r2SCAN+rVV10 predicts that BaSrZnGa [R3m] has a B0 of 18 GPa.

SevenNet-0 (machine-learned potential) predicts that FeNi2Te4 [C2/m] has a B0 of 74 GPa.

DFT (r2SCAN) gives La4Mg5Co2 [P2/m, no. 10] a B0 of 37 GPa.

r2SCAN+rVV10 gives KIn3S5 [R32] a B0 of 21 GPa.

DFT (r2SCAN) predicts that Co3Ni5 [P2/m] has a B0 of 220 GPa.

DFT (r2SCAN) predicts that Ni7PdSi8 [P-1, no. 2] has a B0 of 178 GPa.

DFT (r2SCAN) predicts that CaLa12In3 [P4/mmm] has a B0 of 30 GPa.

r2SCAN+U predicts that NiTi4(PO4)6 [R-3, no. 148] has a B0 of 119 GPa.